formula	symmetry	functional	result
ZrSeS	Pmn2_1, no. 31	r²SCAN+rVV10	hole density of states mass 0.66 m_e; effective density of valence states at 300 K 1.3e+19 per cm³; distance to the next valence band 0.01 eV
MgH2Cl2	C2/m, no. 12	r²SCAN+rVV10	hole density of states mass 13 m_e; effective density of valence states at 300 K 1.2e+21 per cm³; distance to the next valence band 0.00 eV
C8H8Cl2N4Zn	Ccce, no. 68	r²SCAN+rVV10	hole density of states mass 3.5 m_e; effective density of valence states at 300 K 1.6e+20 per cm³; distance to the next valence band 0.04 eV
C4H6O4Zn	P2_1/c, no. 14	r²SCAN+rVV10	hole density of states mass 8.6 m_e; effective density of valence states at 300 K 6.3e+20 per cm³; distance to the next valence band 0.00 eV
HfSnTe4	Cmc2_1, no. 36	r²SCAN+rVV10	hole density of states mass 0.62 m_e; effective density of valence states at 300 K 1.2e+19 per cm³; distance to the next valence band 0.41 eV
Sr(OH)2·H2O	Pmc2_1, no. 26	r²SCAN+rVV10	hole density of states mass 4.9 m_e; effective density of valence states at 300 K 2.7e+20 per cm³; distance to the next valence band 0.04 eV
Ti2IBrCl2	Pmn2_1, no. 31	r²SCAN+U+rVV10	hole density of states mass 11 m_e; effective density of valence states at 300 K 8.8e+20 per cm³; distance to the next valence band of its spin 0.00 eV
strontium tetrachloroaluminate	P2/c, no. 13	r²SCAN+rVV10	hole density of states mass 5.2 m_e; effective density of valence states at 300 K 3e+20 per cm³; distance to the next valence band 0.00 eV
vanadyl trifluoride	P1, no. 1	r²SCAN+rVV10	hole density of states mass 10 m_e; effective density of valence states at 300 K 8.4e+20 per cm³; distance to the next valence band 0.17 eV
GeH2At2	C2/m	r²SCAN+rVV10	hole density of states mass 7.6 m_e; effective density of valence states at 300 K 5.3e+20 per cm³; distance to the next valence band 0.62 eV
AuSnPSe3	P-1	r²SCAN+rVV10	hole density of states mass 1.1 m_e; effective density of valence states at 300 K 3.1e+19 per cm³; distance to the next valence band 0.21 eV
Rb2Tl2GeO4	P2_1/m, no. 11	r²SCAN+rVV10	hole density of states mass 3.4 m_e; effective density of valence states at 300 K 1.6e+20 per cm³; distance to the next valence band 0.33 eV
AgIrBr4	C2/m	r²SCAN+rVV10	hole density of states mass 1.2 m_e; effective density of valence states at 300 K 3.3e+19 per cm³; distance to the next valence band 0.64 eV
FeHfBr6	C2/c	r²SCAN+U+rVV10	hole density of states mass 8.3 m_e; effective density of valence states at 300 K 6e+20 per cm³; distance to the next valence band of its spin 0.22 eV